Boltzmann equation in PET-MAD, on a structure that the potential relaxed and DFT didn't predicts that Ba₃Sc₂Te₄S₂ (space group C2/c) (temperature: 300) has a mean relative phonon linewidth at 300 K (BTE, machine-learning potential) of 10.20 %. Boltzmann equation in PET-OMat, on a structure that the potential relaxed and DFT didn't predicts that CuCrO4 (space group P-1) (temperature: 300) has a mean relative phonon linewidth at 300 K (BTE, machine-learning potential) of 4.07 %, a relative coherence contribution to the lattice thermal conductivity at 300 K (BTE, machine-learned potential) of 10.74 %, a MLIP-BTE ratio of four-phonon to total scattering for heat-conducting modes at T = 300 K of 20.7 % and a Λ_50 at 300 K (phonon BTE, MLIP) of 16.8 nm.